Computed values

r2SCAN meta-GGA gives tetragonal Ga$_{2}$Pt$_{9}$Cr (No. 123) a site moments (Cr) of 3.05 μB.
r2SCAN meta-GGA gives orthorhombic MgCa$_{4}$Ba (No. 51) a site moments (Mg) of 0.12 μB.
r2SCAN meta-GGA gives monoclinic V$_{2}$CrTe$_{4}$ (No. 12) a site moments (Cr) of 3.52 μB and a site moments (V) of 2.23 μB.
r²SCAN+rVV10 gives MnTaTe4 (C2/m) a site moments (Mn) of 3.92 μB and a site moments (Ta) of 0.35 μB.
r²SCAN+U predicts that tetragonal NiLaO$_{3}$ (No. 140) has a site moments (Ni) of 1.19 μB.
r²SCAN+U predicts that bilayer manganite Mn$_{2}$LaCa$_{2}$O$_{7}$ has a site moments (Mn) of 3.00 μB.
r2SCAN meta-GGA gives tetragonal AuPt$_{9}$Mn$_{2}$ (No. 123) a site moments (Mn) of 4.06 μB.
r2SCAN meta-GGA gives cubic triiron aluminide (No. 223) a site moments (Fe) of 2.64 μB and a site moments (Al) of -0.19 μB. Experiment gives Fe3Al (Fm-3m) an ordered moment of 2.14 μB (for Fe, Fe I site).
r²SCAN+rVV10 gives monoclinic RhBa$_{6}$Se$_{2}$Br$_{3}$ (No. 12) a site moments (Rh) of -0.08 μB.
r2SCAN meta-GGA predicts that monoclinic Pd$_{8}$Fe$_{2}$As (No. 12) has a site moments (Fe) of 3.50 μB.
r2SCAN meta-GGA predicts that AgRhF6 (P-1) has a site moments (Ag) of 0.46 μB and a site moments (Rh) of 0.69 μB.
r2SCAN meta-GGA gives cubic uranium(IV) oxysulfide (No. 198) a site moments (U) of 1.64 μB, a site moments (O) of -0.06 μB and a site moments (S) of -0.04 μB. Measurements on UOS (P4/nmm) find an ordered moment of 1.9 μB (for U, neutron diffraction).
r2SCAN meta-GGA predicts that tetragonal Pt$_{12}$PdFe$_{3}$ (No. 123) has a site moments (Pd) of 0.11 μB.
r2SCAN meta-GGA gives Ru2ZnGe (P4/mmm) a site moments (Ru) of 0.31 μB.
r²SCAN+U+rVV10 gives Li2TlMnCl6 (P-1) a site moments (Mn) of 3.81 μB.
r2SCAN meta-GGA predicts that tetragonal Al$_{3}$Ni$_{2}$Co (No. 123) has a site moments (Co) of 0.82 μB and a site moments (Ni) of 0.14 μB.
r2SCAN meta-GGA predicts that Nb2CrMn (P4/mmm) has a site moments (Nb) of -0.28 μB, a site moments (Cr) of 1.00 μB and a site moments (Mn) of 0.47 μB.
r2SCAN meta-GGA gives monoclinic Cr$_{2}$Ce$_{5}$S$_{12}$ (No. 12) a site moments (Cr) of 2.66 μB.
r²SCAN+U+rVV10 gives trigonal WNaKCl$_{6}$ (No. 163) a site moments (W) of 1.28 μB.
r2SCAN meta-GGA predicts that tetragonal Al$_{4}$TaTi$_{5}$ (No. 123) has a site moments (Ta) of 0.03 μB.
r²SCAN+U+rVV10 predicts that rhombohedral Mn$_{3}$CuO$_{8}$ (No. 166) has a site moments (Cu) of -0.54 μB and a site moments (Mn) of 2.67 μB.
r2SCAN meta-GGA gives hexagonal Sn$_{2}$MnSc$_{6}$ (No. 189) a site moments (Mn) of -3.50 μB and a site moments (Sn) of -0.05 μB.
r2SCAN meta-GGA predicts that BaAuGe (P63/mmc) has a site moments (Ge) of 0.04 μB.
r²SCAN+U gives Cr2UVO8 (Cmmm) a site moments (Cr) of 2.41 μB, a site moments (U) of 0.20 μB and a site moments (V) of 0.91 μB.
r2SCAN meta-GGA predicts that tetragonal LaCmV$_{2}$O$_{8}$ (No. 119) has a site moments (Cm) of 6.48 μB.
r²SCAN+U+rVV10 gives rhombohedral VBe$_{2}$CsCl$_{8}$ (No. 148) a site moments (V) of 1.77 μB.
r2SCAN meta-GGA gives cubic Ti$_{3}$MgSr$_{4}$O$_{12}$ (No. 229) a site moments (Ti) of -0.04 μB.
r2SCAN meta-GGA gives orthorhombic NiFe$_{5}$V$_{6}$ (No. 71) a site moments (Ni) of -0.51 μB.
r2SCAN meta-GGA gives hexagonal FeNbB (No. 189) a site moments (Nb) of -0.03 μB.
r2SCAN meta-GGA gives rhombohedral Cu$_{5}$Ni$_{12}$Ca$_{2}$ (No. 166) a site moments (Ca) of -0.05 μB.
r²SCAN+U predicts that rhombohedral WLi$_{6}$KO$_{6}$ (No. 166) has a site moments (W) of 0.48 μB.
r²SCAN+U gives trigonal CrMnLaO$_{6}$ (No. 163) a site moments (Mn) of 2.56 μB, a site moments (Cr) of 1.16 μB and a site moments (O) of -0.06 μB.